| compound | symmetry | theory | remark | bulk-to-shear modulus ratio | longitudinal wave speed cL [km/s] | sound velocity vT (shear mode) [km/s] | average speed of sound [km/s] | characteristic Debye temperature Θ [K] | minimum lattice thermal conductivity κ_min [W/(m·K)] |
|---|---|---|---|---|---|---|---|---|---|
| Ba₂Mg₆Ge₃ | P-62m | DFT-r2SCAN | metallic, and in good metals electrons carry most of the heat | 1.33 | 4.77 | 2.92 | 3.22 | 322 | 0.67 |
| MnNbSe₄ | C2/m | r²SCAN+rVV10 | metallic, and in good metals electrons carry most of the heat | 1.69 | 3.33 | 1.92 | 2.13 | 225 | 0.50 |
| CaAu₂Sn | P6₃/mmc | DFT-r2SCAN | metallic, and in good metals electrons carry most of the heat | 2.85 | 3.27 | 1.60 | 1.79 | 189 | 0.45 |
| HfCrIn5 | P4/mmm | DFT-r2SCAN | metallic, and in good metals electrons carry most of the heat | 2.63 | 3.52 | 1.77 | 1.98 | 210 | 0.50 |
| Mn₃Ni | I4/mmm | DFT-r2SCAN | metallic, and in good metals electrons carry most of the heat | 1.84 | 5.22 | 2.93 | 3.26 | 409 | 1.1 |
| BaPdP₂O₇ | Pnma | DFT-r2SCAN | - | 1.50 | 3.83 | 2.27 | 2.52 | 306 | 0.78 |
| Hg₅O₄Br₂ | Ibam | DFT-r2SCAN | - | 3.72 | 2.79 | 1.24 | 1.40 | 153 | 0.40 |
| Tb3Pd7P4 | C2/m | DFT-r2SCAN | metallic, and in good metals electrons carry most of the heat | 2.56 | 4.78 | 2.42 | 2.72 | 317 | 0.82 |
| HfCu₂As₂ | P-3m1 | DFT-r2SCAN | metallic, and in good metals electrons carry most of the heat | 2.54 | 4.54 | 2.31 | 2.59 | 300 | 0.77 |
| Ca₃Ni₇C₂ | R-3m | DFT-r2SCAN | metallic, and in good metals electrons carry most of the heat | 2.23 | 5.63 | 2.98 | 3.33 | 422 | 1.2 |
| Ti₂MnIr₂AuAl₂ | P-4m2 | DFT-r2SCAN | metallic, and in good metals electrons carry most of the heat | 2.35 | 5.41 | 2.82 | 3.15 | 387 | 1.0 |
| FrGa₃ | I-4m2 | DFT-r2SCAN | - | 1.17 | 3.31 | 2.09 | 2.30 | 229 | 0.46 |
| Ca₅Si₄ | C2/m | DFT-r2SCAN | metallic, and in good metals electrons carry most of the heat | 1.40 | 6.39 | 3.87 | 4.27 | 435 | 0.92 |
| Eu₃Ge₅ | Cmcm | DFT-r2SCAN | metallic, and in good metals electrons carry most of the heat | 1.36 | 3.74 | 2.28 | 2.52 | 263 | 0.57 |
| Y4AuC2S | P-6m2 | DFT-r2SCAN | metallic, and in good metals electrons carry most of the heat | 1.90 | 5.23 | 2.91 | 3.24 | 356 | 0.84 |
| WNiPt₃ | C2/c | DFT-r2SCAN | metallic, and in good metals electrons carry most of the heat | 2.54 | 4.76 | 2.42 | 2.71 | 332 | 0.90 |